Calculated properties

MgCd5S4Se2 (Cm) by SevenNet-0 (machine-learned potential) -> unit cell volume (Z = 2) 646.1 Å³
Na3BiS4 (I-42m) by PET-OMAD-S (machine-learned potential) -> unit cell volume (16 atoms) 472.4 Å³
TiVGe2 (Pmm2) by PET-OMAD-S (machine-learned potential) -> unit cell volume 58.97 Å³, number of atoms in the cell 4
Hf2Ti2VN5 (I4/mmm) by DFT (PBE) -> unit cell volume (Z = 2) 208.4 Å³
anti-NiAs-type niobium nitride by optB88-vdW -> unit cell volume (Z = 2) 43.86 Å³
MnRhIr2O5F3 (Pmn21) by r2SCAN+U -> unit cell volume (Z = 2) 271.9 Å³
Ni3Y2S2 (R-3m) by DFT-LDA -> unit cell volume (hexagonal axes) 331.8 Å³, number of atoms in the cell 21
scandium(III) telluride (Sc2Te3) (R-3m) by PBE+D3(BJ) -> unit cell volume (hexagonal axes) 426.6 Å³, number of atoms in the cell 15
trigonal tellurium by r2SCAN+rVV10 -> unit cell volume (3 atoms) 102.9 Å³
AuGaS2 (R-3m) by MACE-MPA-0 (machine-learned potential) -> unit cell volume (hexagonal axes) 249.4 Å³, number of atoms in the cell 12, volume per atom 20.78 Å³
ordered K0.5Na0.5F (R-3m) by SevenNet-l3i5 (machine-learned potential) -> unit cell volume (hexagonal axes, 12 atoms) 194.9 Å³
CaZnPH (R-3m) by r2SCAN meta-GGA -> unit cell volume (hexagonal axes) 398.8 Å³, number of atoms in the cell 24, volume per atom 16.62 Å³